Calculated properties

Ca2SeS (P4/mmm, tetragonal) by DFT (PBEsol) -> unit cell volume (4 atoms) 95.61 Å³
Cd2BaCs2S4 (C2/m, monoclinic) by r2SCAN meta-GGA -> volume of the conventional unit cell (Z = 2) 585.6 Å³
Ag3LiSe2 (P2_1, monoclinic) by r2SCAN+rVV10 -> unit cell volume 226.1 Å³, number of formula units Z 2, volume per atom 18.84 Å³
K2NiF4-type barium orthoplumbate by CHGNet 0.3.0 (machine-learned potential) -> volume of the conventional unit cell 258.5 Å³, number of formula units Z 2, volume per atom 18.46 Å³
TiGe (F-43m) by rSCAN -> volume of the conventional unit cell 196.7 Å³, number of formula units Z 4
yttrium orthoborate (Pnma, orthorhombic) by r2SCAN meta-GGA -> cell volume V 240.0 Å³, number of formula units Z 4
AlInAsSb (Pmc2_1, orthorhombic) by PET-OMAD-S (machine-learned potential) -> volume of the conventional unit cell (8 atoms) 226.9 Å³, volume per atom 28.36 Å³
NiMn3Ta2 (P6_3/mmc, hexagonal) by r2SCAN meta-GGA -> cell volume (12 atoms) 153.1 Å³, volume per atom 12.75 Å³
Sn3CdO4 (I4mm, tetragonal) by rVV10 -> cell volume 288.1 Å³, number of formula units Z 2
La3Pt4As2 (C2/m) by r2SCAN meta-GGA -> cell volume V 408.6 Å³, number of atoms in the cell 18, volume per atom 22.70 Å³
PdMnGe (Pnma, orthorhombic) by r2SCAN meta-GGA -> unit cell volume 185.5 Å³, number of formula units Z 4
CdPdYGe2 (F222, orthorhombic) by DFT (PBEsol) -> volume of the conventional unit cell 378.8 Å³, number of formula units Z 4
ZrSc2Al (P4/mmm, tetragonal) by DFT (PBEsol) -> unit cell volume 83.75 Å³, number of atoms in the cell 4
Rb4GeP4S12 (C2/c, monoclinic) by BLYP -> unit cell volume 2897 Å³, number of formula units Z 4
PtKCs (Pnma, orthorhombic) by r2SCAN meta-GGA -> conventional cell volume 427.8 Å³, number of formula units Z 4
LaSnSbS6 (P312) by DFT (PBEsol) -> conventional cell volume (Z = 1) 224.3 Å³
AlRhMg (P4/nmm, tetragonal) by r2SCAN+rVV10 -> volume of the unit cell (Z = 2) 93.18 Å³
AcRb2F5 (Cmcm, orthorhombic) by r2SCAN meta-GGA -> unit-cell volume 633.3 Å³, number of formula units Z 4
CdCuO2 (C2, monoclinic) by r2SCAN meta-GGA -> unit-cell volume 193.9 Å³, number of atoms in the cell 16
WCrCa2O6 (P-1, triclinic) by r2SCAN+U -> unit-cell volume (20 atoms) 228.8 Å³
CrTaB2 (Pm, monoclinic) by r2SCAN meta-GGA -> unit cell volume 39.33 Å³, number of formula units Z 1
aluminium (Pa-3, cubic) by r2SCAN meta-GGA -> conventional cell volume (8 atoms) 132.1 Å³
cadmium difluoride (P3m1, trigonal) by DFT-LDA -> unit cell volume (Z = 3) 115.3 Å³
AlIr2Li (Fm-3m, cubic) by r2SCAN meta-GGA -> volume of the unit cell 203.0 Å³, number of atoms in the cell 16